Ta7NbMo4 intermetallic (I4/mmm) by r2SCAN → unit cell volume 410.6 Å³, number of formula units Z 2
Na2ZnGe2Se6 (I4/mcm) by BLYP → unit cell volume (44 atoms) 1327 Å³, volume per atom 30.17 Å³
ottemannite Sn2S3 by r²SCAN+rVV10 → unit cell volume (20 atoms) 475.0 Å³
Zr3AlC (Cmcm) by r2SCAN → unit cell volume 364.0 Å³, number of atoms in the cell 20
zinc selenide ZnSe (P42/mnm) by r²SCAN+rVV10 → unit cell volume (8 atoms) 188.6 Å³
B3As2Sb (Imm2) by LDA → unit cell volume (Z = 2) 176.5 Å³
SbGaS2Se (Cmc21) by PBEsol+D3(BJ) → unit cell volume (20 atoms) 468.9 Å³
GdOBr (P4/nmm) by r²SCAN+rVV10 → unit cell volume (Z = 2) 122.0 Å³